Computed values

At the PET-OMat-S (machine-learned potential) level, Ta2VWN4 in P3m1 shows a conventional cell volume of 81.62 Å³, a number of atoms in the cell of 8 and a volume per atom of 10.20 Å³.

According to r²SCAN, RbCdSbCl6 in P312 has a conventional cell volume of 295.6 Å³ and a number of formula units Z of 1.

According to r²SCAN, Zr3GaO in Cmcm has a conventional cell volume of 339.0 Å³, a number of atoms in the cell of 20 and a volume per atom of 16.95 Å³.

At the PBEsol level, Cs2NaFeF6 in Fm-3m shows a conventional cell volume of 656.4 Å³ and a number of formula units Z of 4.

At the PET-OMat-S (machine-learned potential) level, Pb3SeTe2 in Cmmm shows a conventional cell volume of 367.1 Å³, a number of atoms in the cell of 12 and a volume per atom of 30.59 Å³.

At the PBE+U level, LiFeF4 in P-421m shows a conventional cell volume of 137.2 Å³ and a number of atoms in the cell of 12.

At the r²SCAN+D4 level, ordered Ga0.5Al0.5Te in P-6m2 shows a conventional cell volume (8 atoms) of 248.8 Å³.

At the r²SCAN level, Cd4SSe2Te in P-4m2 shows a conventional cell volume of 235.7 Å³ and a number of formula units Z of 1.